| Formula | Symmetry | Theory | Result |
|---|---|---|---|
| W2IrRu | Cmmm | PBEsol+DMFT | Sommerfeld coefficient 7.916 mJ/(mol K²) |
| monoclinic AlCu2Ca2 | C2/c, No. 15 | DFT (r2SCAN) | energy above the hull (EAH) 8 meV atom⁻¹; atomization energy per atom 3.34 eV per atom; N(E_F) 0.63 per eV per atom; γ_band 7.40 mJ/(mol K²); density 3.69 g/cm^3 |
| orthorhombic WTi3 | Cmcm, No. 63 | DFT (r2SCAN) | energy above the hull (EAH) 101 meV atom⁻¹; atomization energy per atom 5.43 eV per atom; N(E_F) 1.41 per eV per atom; γ_band 13.24 mJ/(mol K²); density 8.22 g/cm^3; ΔH_f (incl. SOC) 0.082 eV per atom |
| trigonal Be3ZnTe4 | P3m1, No. 156 | r2SCAN+rVV10, harmonic | ω_upper/ω_lower of the lowest phonon gap (r2SCAN, 1 if none) 1.19; zero-point vibrational energy (ZPVE) from the r2SCAN meta-GGA 44.4 meV atom⁻¹; lattice vibrational entropy (r2SCAN, T = 298 K) 242.4 J/(mol K) |